DFT results

| Compound | Symmetry | System | Theory | Remark | Result |
|---|---|---|---|---|---|
| Hg3CdS4 | I-42m, no. 121 | S vacancy | DD-RSH-CAM | further charges may be stable | transition level above valence band (+2/+1) 0.98 eV; transition level below conduction band (+2/+1) 0.01 eV; transition level above valence band (+1/0) 0.99 eV; transition level below conduction band (+1/0) 0.00 eV |
| orthorhombic silicon phosphide | Cmc21, no. 36 | P vacancy, position 4a, x/a = 0, y/b = 0.11, z/c = 0.35 | DD-RSH-CAM | - | transition level above valence band (+1/0) 0.33 eV; transition level below conduction band (+1/0) 1.63 eV; transition level above valence band (0/-1) 0.75 eV; transition level below conduction band (0/-1) 1.21 eV |
| wurtzite-stannite Cu2HgSiSe4 | - | antisite Cu on the Hg sublattice | DD-RSH-CAM | - | transition level above valence band (0/-1) 0.58 eV; transition level below conduction band (0/-1) 0.87 eV |
| Ge3SeS2 | P21/m, no. 11 | Se vacancy | HSE | - | transition level above valence band (+1/0) 0.06 eV; transition level below conduction band (+1/0) 0.84 eV |
| powellite (calcium molybdate) | - | antisite Mo on the Ca sublattice | r²SCAN with HSE06 band edges | further charges may be stable | transition level above valence band (+1/0) 3.99 eV; transition level below conduction band (+1/0) 0.89 eV |
| CsH5P2O6 | C2/c, no. 15 | H vacancy, Wyckoff position 8f (0.19, 0.43, 0.4) | HSE | By its imaginary polar vibration the perfect crystal would distort at 0 K, and these numbers are for the undistorted form | transition level above valence band (+1/-1) 1.97 eV; transition level below conduction band (+1/-1) 6.24 eV |
| In7AlAs8 | F-43m, no. 216 | C substitutional on As, crystallographic site 16e, x/a = 0.88, y/b = 0.88, z/c = 0.88 | r²SCAN+rVV10 with HSE06 band edges | - | transition level above valence band (0/-1) 0.04 eV; transition level below conduction band (0/-1) 0.66 eV |
| Ba13Sn8Si6As22 | I-42m, no. 121 | O substitutional on As, 8g site at (0.19, 0, 0.5) | r²SCAN+rVV10 with HSE06 band edges | further charges may be stable | transition level above valence band (+1/-1) 1.08 eV; transition level below conduction band (+1/-1) 0.10 eV |
| NASICON NaSn2(PO4)3 | R-3c, no. 167 | H interstitial | r²SCAN with HSE06 band edges | - | transition level above valence band (+1/-1) 3.95 eV; transition level below conduction band (+1/-1) 1.41 eV |
| diamond cubic silicon | Fd-3m, no. 227 | N interstitial paired with substitutional Bi | r²SCAN | - | transition level above valence band (+2/+1) -0.09 eV; transition level above valence band (+1/0) 0.14 eV |
| Sr2Zr3O8 | C2/m, no. 12 | interstitial Zr | r²SCAN with HSE06 band edges | - | transition level above valence band (+4/+3) 3.94 eV; transition level below conduction band (+4/+3) 1.56 eV; transition level above valence band (+1/0) 4.76 eV; transition level below conduction band (+1/0) 0.75 eV; transition level above valence band (0/-1) 5.08 eV; transition level below conduction band (0/-1) 0.42 eV |
| zinc-blende boron nitride | - | interstitial N | r²SCAN with HSE06 band edges | - | transition level above valence band (0/-1) 3.82 eV; transition level below conduction band (0/-1) 1.98 eV |
| TiGeO4 | Cmmm, no. 65 | antisite Ti on the Ge sublattice | HSE | - | transition level above valence band (+1/0) 0.07 eV; transition level below conduction band (+1/0) 2.82 eV |
| Rb2YScTe4 | P2/m, no. 10 | Te vacancy, 2n site at (0.28, 0.5, 0.31) | r²SCAN+rVV10 with HSE06 band edges | further charges may be stable | transition level above valence band (+2/+1) 0.99 eV; transition level below conduction band (+2/+1) 0.77 eV |
| magnesium oxide | Fm-3m, no. 225 | Ti substitutional on Mg paired with a B substitutional on Mg | PBE0 | B_Mg–Ti_Mg can rearrange into a lower defect | transition level above valence band (+3/+2) 3.41 eV; transition level above valence band (+2/+1) 5.27 eV; transition level above valence band (+1/0) 6.10 eV; transition level above valence band (0/-1) 6.17 eV |
| ZnAlSbTe | R3m, no. 160 | Sb vacancy | HSE | further charges may be stable | transition level above valence band (+3/+1) 0.18 eV; transition level below conduction band (+3/+1) 1.87 eV; transition level above valence band (+1/-1) 0.82 eV; transition level below conduction band (+1/-1) 1.23 eV; transition level above valence band (-1/-3) 1.47 eV; transition level below conduction band (-1/-3) 0.58 eV |